{"formula": "ZnPdGaO4", "sg": "C2/m", "case": "at 600 K", "xc": "r²SCAN", "intragranular κ_lat along the a axis (grain size 100 nm) [W m⁻¹ K⁻¹]": 3.6, "grain-interior phonon thermal conductivity parallel to b at 100 nm grain size [W m⁻¹ K⁻¹]": 3.0, "grain-interior phonon thermal conductivity parallel to c at 100 nm grain size [W m⁻¹ K⁻¹]": 3.3}
{"formula": "BaDy₂PdO₅", "sg": "#127", "case": "at 600 K", "xc": "r²SCAN", "intragranular κ_lat along the a axis (grain size 100 nm) [W m⁻¹ K⁻¹]": 1.6, "grain-interior phonon thermal conductivity parallel to b at 100 nm grain size [W m⁻¹ K⁻¹]": 1.6, "grain-interior phonon thermal conductivity parallel to c at 100 nm grain size [W m⁻¹ K⁻¹]": 2.0}
{"formula": "Sr₂Pt₃O₈", "sg": "#166", "case": "at 600 K", "xc": "r²SCAN", "intragranular κ_lat along the a axis (grain size 100 nm) [W m⁻¹ K⁻¹]": 7.4, "grain-interior phonon thermal conductivity parallel to b at 100 nm grain size [W m⁻¹ K⁻¹]": 7.4, "grain-interior phonon thermal conductivity parallel to c at 100 nm grain size [W m⁻¹ K⁻¹]": 3.6}
{"formula": "LiBeP", "sg": "P4/nmm", "case": "at 300 K", "xc": "r²SCAN", "intragranular κ_lat along the a axis (grain size 100 nm) [W m⁻¹ K⁻¹]": 8.9, "grain-interior phonon thermal conductivity parallel to b at 100 nm grain size [W m⁻¹ K⁻¹]": 8.9, "grain-interior phonon thermal conductivity parallel to c at 100 nm grain size [W m⁻¹ K⁻¹]": 3.6}